Ti<sub>6</sub>WRh<sub>5</sub> (Cmmm) was studied in r²SCAN, where its elastic constant (C11) equals 283 GPa, its elastic constant (C12) equals 149 GPa, its elastic constant (C13) equals 184 GPa, its elastic constant (C22) equals 285 GPa, its elastic constant (C23) equals 182 GPa and its elastic constant (C33) equals 256 GPa.
CsRu<sub>2</sub>As<sub>2</sub> (I4/mmm) was studied in r²SCAN, where its states at the Fermi level per eV per atom of its element (Ru 4d) equals 1.03, its states at the Fermi level per eV per atom of its element (As 4s) equals 0.029 and its states at the Fermi level per eV per atom of its element (As 4p) equals 0.25.
inverse Heusler Fe<sub>2</sub>RhSi was studied in r²SCAN, where its mean Bader charge (Fe) equals 0.31 e, its mean Bader charge (Rh) equals -0.94 e and its mean Bader charge (Si) equals 0.32 e.
Within r2SCAN+rVV10 with HSE06 band edges, the tetragonal CdGeAs<sub>2</sub>(101)/cuprite Cu<sub>2</sub>O(110) heterojunction is found to have a valence offset (film less substrate) of 0.335 eV and a conduction offset (film less substrate) of -1.16 eV.
Within optB88-vdW, In<sub>6</sub>NP<sub>4</sub>As (P3m1) is found to have a theoretical gap between filled and empty levels of 0.000 eV.
Within r²SCAN, SrSc<sub>2</sub>O<sub>4</sub> (strontium scandate) (Cmcm) is found to have a formation energy of -3.6 eV/atom.
Within r²SCAN, NaGeIO<sub>6</sub> (P312) is found to have a volume of 12 Å³/atom.
Pu<sub>2</sub>Cl<sub>2</sub>F<sub>3</sub> (C2/m) was studied in r²SCAN, where its energy above hull equals 16 meV/atom, its cohesive energy equals 5.06 eV/atom, its density equals 7.93 g/cm³ and its formation energy with spin-orbit coupling equals -3.312 eV/atom.
Within r²SCAN, Rb<sub>2</sub>Sc<sub>2</sub>F<sub>4</sub>Br<sub>3</sub>Cl (I4mm) (remark: without LO-TO splitting) is found to have a highest zone-center phonon of 560 cm-1.
NaCuScCl6 (C2) was studied in r²SCAN, where its electron density of states mass equals 18 m_e, its effective density of conduction states at 300 K equals 1.9e+21 per cm³, its distance to the next conduction band of its spin equals 2.58 eV, its hole mass equals 5.1 m_e, its hole density of states mass equals 10 m_e and its effective density of valence states at 300 K equals 8.4e+20 per cm³.
A V<sub>F</sub> center in Sn(PF<sub>6</sub>)F (P1) (at (0.54, 0.92, 0.87), Wyckoff 1a) was studied in r2SCAN+rVV10 with HSE06 band edges (remark: further charges may be stable), where its zero phonon line (hole capture at charge -1) equals 3.93 eV, its relaxation energy (hole capture at charge -1) equals 1.74 eV, its mean phonon energy (hole capture at charge -1) equals 27 meV, its lower bound on the Huang Rhys factor (hole capture at charge -1) equals 64.6, its classical barrier to nonradiative capture (hole capture at charge -1) equals 0.69 eV and its emission peak if radiative (hole capture at charge -1) equals 2.20 eV.
C<sub>18</sub>H<sub>8</sub>N<sub>4</sub>Se<sub>2</sub>Te<sub>2</sub> (P-1) was studied in r2SCAN+rVV10, where its plasma frequency equals 0.64 eV, its rms Fermi velocity equals 2.32 ×10⁵ m/s, its resistivity times mean free path equals 300 ×10⁻¹⁶ Ω m², its lowest plasma frequency equals 0.19 eV, its highest plasma frequency equals 1.05 eV and its resistivity times mean free path along best axis equals 119 ×10⁻¹⁶ Ω m².
Within r²SCAN, Ca2PdN (Cmcm) is found to have a plasma frequency of 2.85 eV, a rms Fermi velocity of 5.68 ×10⁵ m/s, a resistivity times mean free path of 36.2 ×10⁻¹⁶ Ω m², a lowest plasma frequency of 0.90 eV, a highest plasma frequency of 3.67 eV and a resistivity times mean free path along best axis of 23.4 ×10⁻¹⁶ Ω m².
Within r2SCAN+rVV10, LiSbTe<sub>2</sub> (R-3m) is found to have a magnetic moment of 0.0 μB/atom.
a face-centered cubic Al(100)/tetragonal ScVO<sub>4</sub>(101) stack was studied in r2SCAN+rVV10 with HSE06 band edges (remark: this method failed a lab check: a barrier's change between two metals on one substrate), where its electron barrier equals 0.264 eV and its hole barrier equals 3.88 eV.
Within r²SCAN, Bi<sub>2</sub>MgPtO<sub>6</sub> (P2<sub>1</sub>/c) (temperature: 300 K) is found to have a frequency below which heat is carried (50%) of 41 cm-1 and a frequency below which heat is carried (90%) of 119 cm-1.
Within r²SCAN, Ca3Si (Pnma) is found to have a states at the Fermi level per eV per atom of its element (Ca 3d) of 0.18 and a states at the Fermi level per eV per atom of its element (Si 3p) of 0.13.
orthorhombic SrSn(010) on top of hexagonal Tb(10-11) was studied in r2SCAN+rVV10, where its work of separation equals 1.26 J/m², its shortest distance across equals 3.11 Å and its contact potential equals -1.09 eV.
Within HSE06, K2CeEr2S6 (C2/m) (remark: 4f levels left out) is found to have a theoretical band gap of 2.5 eV.
Within r²SCAN, CaRuB (P4/nmm) is found to have a resistivity at 300 K of 20 μΩ cm.
Within HSE03, InGa<sub>3</sub>P<sub>2</sub>As<sub>2</sub> (Pm) is found to have a theoretical smallest direct gap of 0.988 eV.
cubic SrTe(100) on top of half-Heusler NdPdBi(110), fit 2 was studied in r2SCAN+rVV10, where its work of separation equals 0.663 J/m², its shortest distance across equals 3.16 Å and its interface dipole equals -0.383 eV.
NdRhGe2 (Cmcm) was studied in r²SCAN, where its nearest neighbours (Rh–Ge) equals 2.39 Å and its nearest neighbours (Nd–Ge) equals 3.24 Å.
Within LDA, HfZr<sub>2</sub>S<sub>4</sub>Se<sub>2</sub> (P-3m1) (remark: doubtful: the gap is so narrow that the bands may be inverted) is found to have a hole mass (harmonic mean over directions) of 0.273 m_e.